monoclinic In<sub>3</sub>Al<sub>3</sub>P<sub>3</sub>SbAs<sub>2</sub> (space group Pm, No. 6); GFN1-xTB (tight binding); volume of the unit cell 292.2 Å³; number of formula units Z 1
tetragonal YSi<sub>2</sub>TaSe<sub>8</sub> (space group I-4m2, No. 119); r2SCAN+D3(BJ); volume of the unit cell (24 atoms) 594.9 Å³
tetragonal BaCa<sub>3</sub>Au<sub>4</sub> (space group P4/mmm, No. 123); PBE; volume of the unit cell 207.8 Å³; number of atoms in the cell 8; volume per atom 25.97 Å³
hexagonal NbW<sub>4</sub>C<sub>5</sub> (space group P-6m2, No. 187); PBEsol; volume of the unit cell (10 atoms) 104.9 Å³; volume per atom 10.49 Å³